{"formula": "La2MgP2", "sg": "P4/mbm", "xc": "DFT (r2SCAN)", "lanthanum 5d density of states at the Fermi energy per eV per lanthanum atom": 0.17, "lanthanum 4f density of states at the Fermi energy per eV per lanthanum atom": 0.026, "phosphorus 3p density of states at the Fermi energy per eV per phosphorus atom": 0.052}
{"formula": "V5Mo", "sg": "Cmmm", "xc": "DFT (r2SCAN)", "vanadium 3d density of states at the Fermi energy per eV per vanadium atom": 1.32, "molybdenum 4d density of states at the Fermi energy per eV per molybdenum atom": 0.44}
{"formula": "Ta6MoMn5", "sg": "Cmmm", "xc": "DFT (r2SCAN)", "tantalum 5d density of states at the Fermi energy per eV per tantalum atom": 0.15, "molybdenum 4d density of states at the Fermi energy per eV per molybdenum atom": 0.63, "manganese 3d density of states at the Fermi energy per eV per manganese atom": 0.60}
{"formula": "ZrPtAl", "sg": "Pnma", "xc": "DFT (r2SCAN)", "zirconium 4d density of states at the Fermi energy per eV per zirconium atom": 0.81, "platinum 5d density of states at the Fermi energy per eV per platinum atom": 0.19, "aluminum 3p density of states at the Fermi energy per eV per aluminum atom": 0.32}
{"formula": "La2Ir2In", "sg": "P4/mbm", "xc": "DFT (r2SCAN)", "lanthanum 5d density of states at the Fermi energy per eV per lanthanum atom": 0.37, "lanthanum 4f density of states at the Fermi energy per eV per lanthanum atom": 0.053, "iridium 5d density of states at the Fermi energy per eV per iridium atom": 0.38, "indium 5s density of states at the Fermi energy per eV per indium atom": 0.061, "indium 5p density of states at the Fermi energy per eV per indium atom": 0.33}
{"formula": "ScHfZrAl", "sg": "Pmmm", "xc": "DFT (r2SCAN)", "scandium 3d density of states at the Fermi energy per eV per scandium atom": 0.83, "hafnium 5d density of states at the Fermi energy per eV per hafnium atom": 1.05, "zirconium 4d density of states at the Fermi energy per eV per zirconium atom": 1.15, "aluminum 3p density of states at the Fermi energy per eV per aluminum atom": 0.13}
{"formula": "Hf4C3", "sg": "R-3m", "xc": "DFT (r2SCAN)", "hafnium 5d density of states at the Fermi energy per eV per hafnium atom": 0.50, "carbon 2p density of states at the Fermi energy per eV per carbon atom": 0.092}
{"formula": "Ag4MnCl7", "sg": "P1", "xc": "r2SCAN+U", "silver 4d density of states at the Fermi energy per eV per silver atom": 0.62, "manganese 3d density of states at the Fermi energy per eV per manganese atom": 0.23, "chlorine 3p density of states at the Fermi energy per eV per chlorine atom": 0.46}
{"formula": "Pd5Al", "sg": "Pnma", "xc": "DFT (r2SCAN)", "palladium 4d density of states at the Fermi energy per eV per palladium atom": 0.53, "aluminum 3p density of states at the Fermi energy per eV per aluminum atom": 0.20}
{"formula": "BiSn4TeSe2", "sg": "P2/m", "xc": "r2SCAN+rVV10", "bismuth 6s density of states at the Fermi energy per eV per bismuth atom": 0.020, "bismuth 6p density of states at the Fermi energy per eV per bismuth atom": 0.77, "tin 5s density of states at the Fermi energy per eV per tin atom": 0.18, "tin 5p density of states at the Fermi energy per eV per tin atom": 0.22, "tellurium 5s density of states at the Fermi energy per eV per tellurium atom": 0.015, "tellurium 5p density of states at the Fermi energy per eV per tellurium atom": 0.23}
{"formula": "Mn2NbAl", "sg": "Fm-3m", "xc": "DFT (r2SCAN)", "manganese 3d density of states at the Fermi energy per eV per manganese atom": 0.76, "niobium 4d density of states at the Fermi energy per eV per niobium atom": 0.71, "aluminum 3p density of states at the Fermi energy per eV per aluminum atom": 0.31}
{"formula": "Ba2MgAu3Ga4", "sg": "P-4m2", "xc": "DFT (r2SCAN)", "barium 5d density of states at the Fermi energy per eV per barium atom": 0.69, "gold 5d density of states at the Fermi energy per eV per gold atom": 0.12, "gallium 4s density of states at the Fermi energy per eV per gallium atom": 0.053, "gallium 4p density of states at the Fermi energy per eV per gallium atom": 0.81}